DFT results

crystal & symmetry & theory & E_above_hull [meV/atom] & cohesive energy per atom [eV per atom] & Fermi-level density of states [per eV per atom] & band-structure Sommerfeld coefficient γ$_{band}$ [mJ/(mol K²)] & theoretical density [g cm⁻³] \\
\hline
La$_{5}$Cu & C2/m & r2SCAN & 33 & 3.95 & 1.14 & 16.14 & 6.26 \\